Computed values

tetragonal Ba3BN3 (P4/mmm), electrons in the conduction band | HSE06+SOC | Seebeck coefficient at 300 K and a carrier concentration of 1e+18 cm⁻³: -411 μV/K | Seebeck coefficient at 300 K and a carrier concentration of 1e+19 cm⁻³: -220 μV/K | Seebeck coefficient at 300 K and a carrier concentration of 1e+20 cm⁻³: -73 μV/K | Seebeck coefficient at 300 K and a carrier concentration of 1e+21 cm⁻³: -41 μV/K
AgHg2InS4 (I-42m), holes | HSE06+SOC | Seebeck coefficient at 300 K and a carrier concentration of 1e+18 cm⁻³: 518 μV/K | Seebeck coefficient at 300 K and a carrier concentration of 1e+19 cm⁻³: 328 μV/K | Seebeck coefficient at 300 K and a carrier concentration of 1e+20 cm⁻³: 172 μV/K | Seebeck coefficient at 300 K and a carrier concentration of 1e+21 cm⁻³: 62 μV/K